* MnMg14Y (P-6m2, #187): r2SCAN nearest-neighbour bond length d(Mg–Mn) 3.06 Å, nearest-neighbour spacing d(Mg–Mg) 3.09 Å, nearest-neighbour bond length d(Y–Mg) 3.22 Å
* AsCl11 (P-1, #2): r2SCAN+rVV10 nearest-neighbour spacing d(Cl–Cl) 2.13 Å, nearest-neighbour bond length d(As–Cl) 2.23 Å
* WNpRbO6 (Imma, #74): r2SCAN+U nearest-neighbour bond length d(W–O) 1.91 Å, nearest-neighbour bond length d(Np–O) 2.10 Å, nearest-neighbour bond length d(Rb–O) 3.28 Å
* LiYbP4O12 (C2/c): r2SCAN nearest-neighbour bond length d(P–O) 1.49 Å, nearest-neighbour bond length d(Li–O) 1.96 Å, nearest-neighbour bond length d(Yb–O) 2.24 Å